Q: What does DFT-r2SCAN give for MnPd3Cu in C2/c?
A: The ρλ product along the least favorable axis is 26.1 ×10⁻¹⁶ Ω m².

Q: What does DFT-r2SCAN give for AmLaO6Ra2 in I4/m?
A: The CBM effective mass is 22.00 m0.

Task: estimate the r2SCAN+rVV10 result for BrCs3H2 in P-3m1.
Answer: CBM effective mass 0.53 m0

Q: What does r2SCAN+rVV10 give for C14H17N3O2 in P-1?
A: The avg. Bader charge (C) is 0.25 e, the avg. Bader charge (H) is 0.16 e, the avg. Bader charge (O) is -1.17 e and the avg. Bader charge (N) is -1.28 e.

Q: What does r2SCAN with HSE06 band edges give for Eu on Ca's site in Ba2CaTeO6 in Fm-3m (in the growth that favours it most) (remark: further charges may be stable)?
A: The formation energy in the +1 charge state with the Fermi level at the valence band maximum is -3.13 eV, the formation energy in the 0 charge state with the Fermi level at the valence band maximum is 0.21 eV, the formation energy in the -1 charge state with the Fermi level at the valence band maximum is 5.25 eV and the formation energy in the -2 charge state with the Fermi level at the valence band maximum is 9.63 eV.

Task: estimate the DFT-HSE06 result for spinel zinc indate in Fd-3m.
Answer: formation energy per atom -1.58 eV/atom

Task: estimate the r2SCAN+D4 result for Br substituting for Se in SbSeCl in P63mc (1 in 18).
Answer: calculated largest E_g near the Fermi energy 1.139 eV and calculated HOMO-LUMO gap 0.000 eV

Task: estimate the DFT-PBEsol result for Mg2SiTe4 in I-42m (remark: without LO-TO splitting).
Answer: top zone-centre optical mode 367 cm-1

Task: estimate the r2SCAN, against HSE06's band edges result for N_i in BaMgO2 in P3_121.
Answer: donor ionization energy 2.79 eV, acceptor ionisation energy (E_A − E_V) 2.79 eV and deepest defect level measured from the nearest band edge 1.92 eV

Q: What does MACE-MPA-0 (machine-learned potential) give for K2O2Sr in P-3m1?
A: The Hill-averaged shear modulus G_H is 9.18 GPa, the isotropic Young's modulus in the Voigt–Reuss–Hill (VRH) scheme is 22.41 GPa, the elastic stiffness constant C11 is 55.42 GPa, the elastic stiffness constant C12 is 16.79 GPa, the elastic stiffness constant C13 is 5.05 GPa and the elastic stiffness constant C33 is 7.82 GPa.

Task: estimate the DFT-r2SCAN result for AgLaScZn in F-43m.
Answer: avg. Bader charge (La) 1.27 e, avg. Bader charge (Sc) 1.40 e, avg. Bader charge (Ag) -1.44 e and avg. Bader charge (Zn) -1.24 e

Q: What does r2SCAN+rVV10 give for Ga2Mg2S5 in P-3m1 (calculated at 600 K)?
A: The cubic force at classical thermal amplitudes (% of harmonic) is 26, the four-phonon share of heat-carrying phonon scattering in per cent is 14 and the coherence contribution to lattice thermal conductivity in percent is 6.

Q: What does DFT-r2SCAN give for Ti2FePt in P4/mmm?
A: The 450 nm reflectance is 46 %, the 550 nm reflectance is 49 %, the 633 nm reflectance is 54 % and the 650 nm reflectance is 55 %.

Q: What does DFT-r2SCAN give for Ti5Ag in Cmmm?
A: The avg. Bader charge (Ag) is -1.88 e.

Task: estimate the DFT-r2SCAN result for HfPt4Sc3 in Pmmm.
Answer: Fermi-level DOS projected onto Sc 3d orbitals (per eV per Sc atom) 0.62, Fermi-level DOS projected onto Hf 5d orbitals (per eV per Hf atom) 0.68 and Fermi-level DOS projected onto Pt 5d orbitals (per eV per Pt atom) 0.25

Task: estimate the HSE06 + SOC result for As2Se3 (arsenic selenide) in P-3m1.
Answer: Seebeck coefficient α at 600 K without doping -276 μV K⁻¹ and Seebeck coefficient α at 900 K without doping -166 μV K⁻¹

Q: What does r2SCAN+U give for NaNi(SO4)F·2H2O in P2_1/m?
A: The single-axis rms displacement u_rms (Na, 0 K) is 0.074 Å, the single-axis rms displacement u_rms (Ni, 0 K) is 0.043 Å, the single-axis rms displacement u_rms (H, 0 K) is 0.139 Å, the single-axis rms displacement u_rms (S, 0 K) is 0.044 Å, the single-axis rms displacement u_rms (O, 0 K) is 0.066 Å and the single-axis rms displacement u_rms (F, 0 K) is 0.063 Å.

Q: What does DFT-r2SCAN give for AsCd2HgI3 in Pm?
A: The reciprocal of the direction-averaged inverse hole effective mass is 0.672 m0.

Task: estimate the DFT-r2SCAN result for Ca5N2Sn3Sr2 in Cmmm.
Answer: real part of the dielectric constant at a wavelength of 633 nm 7.4 and imaginary dielectric function ε_2(633 nm) 10

Q: What does DFT-r2SCAN give for the (001) BaCsLiO7P2 surface in P2_1/c (Cs termination above O)?
A: The specific surface energy is 0.33 J m⁻².

Task: estimate the r2SCAN+rVV10 with HSE06 band edges result for the SnS(100)/GaP(110) heterojunction.
Answer: conduction band offset (SnS relative to GaP) -0.727 eV

Q: What does DFT-r2SCAN give for Ba2NiRhSn4 in Amm2?
A: The 450 nm reflectance is 44 %, the 550 nm reflectance is 41 %, the 633 nm reflectance is 40 % and the 650 nm reflectance is 40 %.

Task: estimate the r2SCAN with HSE06 band edges result for C on O's site in AgSO3F in P21 (site 2a at 0.49 0.76 0.25, in the growth that favours it most).
Answer: formation energy in the +1 charge state with the Fermi level at the valence band maximum 4.24 eV, formation energy in the 0 charge state with the Fermi level at the valence band maximum 5.21 eV, formation energy in the -1 charge state with the Fermi level at the valence band maximum 7.77 eV and formation energy in the -2 charge state with the Fermi level at the valence band maximum 11.38 eV

Q: What does DFT-r2SCAN give for MgZrO3 (magnesium zirconate) in R3c?
A: The energy above hull (E_hull) is 48 meV atom⁻¹, the atomization energy per atom is 6.57 eV/atom and the crystallographic density D_x is 4.73 g/cm³.

Q: What does r2SCAN+rVV10, from the optical spectrum give for CaLaTe4Y2 in P4/mmm?
A: The ω_p,intra is 4.71 eV.

Task: estimate the HSE06 + SOC result for holes in CaMg5Bi4 in P-3m1.
Answer: max. power factor/τ (T = 300 K) 2.4 ×10¹⁰ W/(m K² s)

Task: estimate the DFT-r2SCAN result for Pt6Ge2Si in P-62m.
Answer: Fermi-level DOS projected onto Pt 5d orbitals (per eV per Pt atom) 0.15, Fermi-level DOS projected onto Ge 4s orbitals (per eV per Ge atom) 0.055, Fermi-level DOS projected onto Ge 4p orbitals (per eV per Ge atom) 0.20 and Fermi-level DOS projected onto Si 3p orbitals (per eV per Si atom) 0.20

Task: estimate the DFT-r2SCAN result for hafnium indium carbide MAX phase (-3% axial strain in the [1-100] direction).
Answer: near-Fermi-level density of states (DOS, window half-width ≈ 0.2 eV) 0.237 states/eV per atom, ΔE vs. the undeformed cell 13.95 meV atom⁻¹ and axial stress under uniaxial loading (tensile positive) -8.612 GPa

Task: estimate the r2SCAN+rVV10 result for Tl3Bi2PuS6 in C2/m.
Answer: volume 26.9 Å³/atom

Q: What does DFT-r2SCAN give for As3Ge2Mg2P in C2 (calculated at 600 K)?
A: The median mean free path of heat carriers is 79 nm, the median group speed of heat-conducting phonon modes is 2.6 km/s and the thermal-conductivity-weighted median phonon lifetime is 27 ps.

Task: estimate the r2SCAN shifted to the HSE06 gap result for CrNpO6Sr in P-31c.
Answer: refractive index in the long-wavelength limit 2.12, optical dielectric constant 4.50, refractive index at 589 nm 2.22, long-wavelength birefringence 0.301, birefringence value (Δn) at λ = 589 nm 0.359 and direct absorption edge (α = 1 μm⁻¹) 2.63 eV

Task: estimate the DFT-r2SCAN result for MnMoNbTi in F-43m.
Answer: plasma energy 4.23 eV, root-mean-square Fermi velocity 3.17 ×10⁵ m/s and figure of merit ρ_0λ 9.76 ×10⁻¹⁶ Ω m²